Simulation summary

| formula | experiment | method | calculated band gap [eV] |
|---|---|---|---|
| chalcopyrite lithium indium telluride | band gap = 1.5 eV (tetragonal, direct) | DD-RSH-CAM with spin-orbit coupling | 2.44 |